Simulation summary

| crystal | symmetry | method | result |
|---|---|---|---|
| Sc5SbTe4 | #166 | r²SCAN | formation energy per atom -1.31 eV per atom |
| TaN-terminated Ta2N (−12−11) (ε-Fe2N type) with an Au (111) overlayer | - | r2SCAN+rVV10 | W_sep 3.07 J/m^2; contact angle θ 0 deg; film–substrate separation 2.23 angstrom |
| LiCa2PuTe4 | #10 | r2SCAN+rVV10 shifted to the HSE06 gap | calculated onset–gap separation (E_onset − E_gap) 0.22 eV; absorption threshold for vertical transitions at α = 10 μm⁻¹ 2.87 eV; direct absorption coefficient at 589 nm 2.8 per μm; maximum theoretical PV efficiency for a 0.5-micrometer-thick absorber (direct absorption only) 26.7 % |
| MgNiAu2 | #123 | r²SCAN | magnitude of CQ(Ni) 6.56 MHz; highest Ni NQR frequency 3.28 MHz |